| Compound | Symmetry | Functional | Result |
|---|---|---|---|
| Y2HfP3 | P-3m1 | AM05 | volume of the unit cell (6 atoms) 120.9 Å³ |
| AgHf2N3 | P-3m1 | BEEF-vdW | unit cell volume 78.93 Å³; number of atoms in the cell 6 |
| InGaTe2 | R3m | r2SCAN | unit cell volume (hexagonal axes) 414.4 Å³; number of formula units Z 3; volume per atom 34.53 Å³ |
| Fe4Pt5 | I4/mmm | r2SCAN | volume of the unit cell 255.8 Å³; number of formula units Z 2; volume per atom 14.21 Å³ |
| WSi | P4/mmm | r2SCAN | conventional cell volume 112.3 Å³; number of atoms in the cell 8; volume per atom 14.04 Å³ |
| WIr7 | Fm-3m | r2SCAN | conventional cell volume (32 atoms) 459.0 Å³; volume per atom 14.34 Å³ |
| ZrWRe2N6 | C2 | r2SCAN | volume of the unit cell 230.0 Å³; number of atoms in the cell 20 |
| LaPtAlO6 | P312 | optB88-vdW | unit cell volume (Z = 1) 119.3 Å³ |
| Nb2CP | P63/mmc | PBEsol | conventional cell volume 106.6 Å³; number of atoms in the cell 8 |
| Pt3MoSe2Te6 | P3m1 | SCAN+rVV10 | cell volume (12 atoms) 292.8 Å³; volume per atom 24.40 Å³ |
| GePb5C5Sn | Cm | PBE+D3 | unit-cell volume 495.5 Å³; number of formula units Z 2 |
| K4F3 | R-3m | r2SCAN | cell volume V (hexagonal axes, Z = 3) 507.4 Å³ |